Calculations on TiNb2Fe2Co2Zn in P-4m2 (double counting: fixed, bands: pbesol, kelvin: 600) with PBEsol+DMFT at 600 K with a fixed double counting yield a share of the density of states projected onto magnetic ions at the poorer gap edge in dynamical mean-field theory (0 if there is no gap or a wide band sets it) of 0.00 %. With r²SCAN+DMFT at 600 K with J = 0.95 eV and a fixed double counting, we obtain for Mo3Mn3B4 in Amm2 (j: 0.95, double counting: fixed, bands: r2scan, kelvin: 600) a share of the density of states projected onto magnetic ions at the poorer gap edge in dynamical mean-field theory (0 if there is no gap or a wide band sets it) of 0.00 %. Calculations on NaMoO2 in R-3m with PBEsol+DMFT at 600 K yield a share of the density of states projected onto magnetic ions at the poorer gap edge in dynamical mean-field theory (0 if there is no gap or a wide band sets it) of 85 %. With r²SCAN+DMFT at 1200 K, we obtain for Al3TiO6 in P1 (double counting: following, bands: r2scan, kelvin: 1200) a share of the density of states projected onto magnetic ions at the poorer gap edge in dynamical mean-field theory (0 if there is no gap or a wide band sets it) of 90 %. With PBEsol+DMFT at 600 K with a fixed double counting, we obtain for Mn5ZnGa4 in No. 123 a share of the density of states projected onto magnetic ions at the poorer gap edge in dynamical mean-field theory (0 if there is no gap or a wide band sets it) of 0.00 % and a DMFT lasting moment m averaged over the Mn sites of 2.97 μ_B. Calculations on GdSc4Fe5 in No. 83 (double counting: fixed, bands: r2scan, kelvin: 600) with r²SCAN+DMFT at 600 K with a fixed double counting yield a share of the density of states projected onto magnetic ions at the poorer gap edge in dynamical mean-field theory (0 if there is no gap or a wide band sets it) of 0.00 %. With r²SCAN+DMFT at 600 K with a fixed double counting, we obtain for LaFeZn2Ga4 in P-4m2 (double counting: fixed, bands: r2scan, kelvin: 600) a share of the density of states projected onto magnetic ions at the poorer gap edge in dynamical mean-field theory (0 if there is no gap or a wide band sets it) of 0.00 %. With r²SCAN+DMFT at 600 K with J = 0.4 eV and a fixed double counting, we obtain for FePdAs in P4/nmm (j: 0.4, double counting: fixed, bands: r2scan, kelvin: 600) a share of the density of states projected onto magnetic ions at the poorer gap edge in dynamical mean-field theory (0 if there is no gap or a wide band sets it) of 0.00 %. Calculations on Ca2RhIrO6 in No. 12 (u: 1.0, j: 0.1, double counting: fixed, bands: r2scan, kelvin: 600) with r²SCAN+DMFT at 600 K with U = 1 eV, J = 0.1 eV and a fixed double counting yield a share of the density of states projected onto magnetic ions at the poorer gap edge in dynamical mean-field theory (0 if there is no gap or a wide band sets it) of 0.00 %. With r²SCAN+DMFT at 600 K with a fixed double counting, we obtain for PdAs4 in P21/c a share of the density of states projected onto magnetic ions at the poorer gap edge in dynamical mean-field theory (0 if there is no gap or a wide band sets it) of 0.00 %. With PBEsol+DMFT at 600 K, we obtain for Li2RuO3 in No. 12 a share of the density of states projected onto magnetic ions at the poorer gap edge in dynamical mean-field theory (0 if there is no gap or a wide band sets it) of 0.00 %. With PBEsol+DMFT at 600 K, we obtain for BaMoO3 in No. 194 a share of the density of states projected onto magnetic ions at the poorer gap edge in dynamical mean-field theory (0 if there is no gap or a wide band sets it) of 0.00 %.